Simulation summary

- YRh3Ga2 (space group Imma): r2SCAN+rVV10, from the Fermi surface mean plasma frequency 4.58 eV
- CuAl3 (space group P4/mmm): r2SCAN+rVV10, from the Fermi surface mean plasma frequency 9.29 eV
- BiPtTe (space group P3m1): r2SCAN+rVV10, from the Fermi surface mean plasma frequency 5.88 eV
- HfSb (space group Cmcm): r2SCAN, from the Fermi surface mean plasma frequency 2.31 eV
- LiCu2Al (space group Fm-3m): r2SCAN, from the Fermi surface mean plasma frequency 8.75 eV
- Zr3Ru2Rh4B6 (space group P1): r2SCAN, from the Fermi surface mean plasma frequency 1.61 eV
- CaN2 (space group C2/c): r2SCAN+rVV10, from the Fermi surface mean plasma frequency 5.06 eV
- Y8C6I9 (space group C2/m): r2SCAN+rVV10, from the Fermi surface mean plasma frequency 1.04 eV
- La4RuCuI2 (space group R-3m): r2SCAN, from the Fermi surface mean plasma frequency 1.95 eV
- ThB2C (space group Pmma): PBE, from the Fermi surface mean plasma frequency 3.62 eV
- MgIrGa2 (space group P42/mnm): PBE, from the Fermi surface mean plasma frequency 2.15 eV
- Ti3PtN (space group I4/mcm): r2SCAN+rVV10, from the Fermi surface mean plasma frequency 2.51 eV
- Na3Cl (space group P4/mmm): r2SCAN+rVV10, from the Fermi surface mean plasma frequency 3.97 eV
- Nb5Pt3 (space group C2): r2SCAN, from the Fermi surface mean plasma frequency 1.58 eV
- Ba6AuInN2 (space group Amm2): r2SCAN, from the Fermi surface mean plasma frequency 1.81 eV
- La2PoI2 (space group R-3m): r2SCAN+rVV10, from the Fermi surface mean plasma frequency 2.80 eV
- BaRhH2 (space group P4/mmm): r2SCAN+rVV10, from the Fermi surface mean plasma frequency 5.08 eV
- V2Be3B (space group P63/mmc): r2SCAN, from the Fermi surface mean plasma frequency 3.54 eV
- Y2MgNi2 (space group Cmmm): PBE, from the Fermi surface mean plasma frequency 3.76 eV
- LuIrIn (space group P-62m): r2SCAN+rVV10, from the Fermi surface mean plasma frequency 3.29 eV
- Y2AlGe2 (space group Immm): r2SCAN, from the Fermi surface mean plasma frequency 4.33 eV
- vanadium trialuminide (space group I4/mmm): r2SCAN, from the Fermi surface mean plasma frequency 2.26 eV
- Nb2Te (space group P4/mmm): a sum over the Fermi surface (r2SCAN on LDA's structure, without spin-orbit coupling) mean plasma frequency 3.81 eV, lowest plasma frequency ωp along any direction 1.14 eV, maximum plasma frequency over all directions 4.60 eV, rms Fermi velocity 3.87 10⁵ m/s, resistivity × mean free path (ρλ) 15.4 10⁻¹⁶ Ω m², resistivity–mean free path product along the most favorable axis 10.8 10⁻¹⁶ Ω m²
- Th3Pd5 (space group P-62m): r2SCAN+rVV10, from the Fermi surface mean plasma frequency 3.40 eV